Q: What does DFT-r2SCAN give for the (101) surface of Hf2In [I4/mmm] (ending in Hf over In)?
A: The half the trace of the surface stress tensor (tensile positive) is 1.6 N/m.

Q: What does r²SCAN+rVV10 give for the (40-1) surface of Ag2ZrTe3 [C2/m] (ending in Te over half a plane of Ag and Te)?
A: The half the trace of the surface stress tensor (tensile positive) is 0.2 N/m.

Task: estimate the r²SCAN+rVV10 result for the (210) surface of rock-salt CaSe [Fm-3m] (ending in CaSe over CaSe).
Answer: half the trace of the surface stress tensor (tensile positive) 0.5 N/m

Q: What does DFT-r2SCAN give for the (010) face of Co5Si [Pmmn, No. 59] (terminated by half a plane of CoSi, with 2 Co beneath)?
A: The half the trace of the surface stress tensor (tensile positive) is 2.6 N/m.

Q: What does DFT-r2SCAN give for the (100) face of Bi5Fe2O12 [C2/m, No. 12] (Bi-terminated, with Bi and 2 O beneath)?
A: The half the trace of the surface stress tensor (tensile positive) is 1.0 N/m.

Q: What does DFT-r2SCAN give for the (111) face of palladium silicide (Pd2Si) [P4/nmm, No. 129] (Si-terminated, with Pd beneath)?
A: The half the trace of the surface stress tensor (tensile positive) is 1.6 N/m.

Task: estimate the DFT-r2SCAN result for the (10-14) face of rhombohedral silver bismuth selenide [R-3m, No. 166] (AgBiSe2-terminated, with AgBiSe2 beneath).
Answer: half the trace of the surface stress tensor (tensile positive) 0.5 N/m

Task: estimate the DFT-r2SCAN result for the (20-1) face of Ca3Ag3Al [C2/m, No. 12] (Ca-terminated, with Ca and Ag beneath).
Answer: half the trace of the surface stress tensor (tensile positive) 0.4 N/m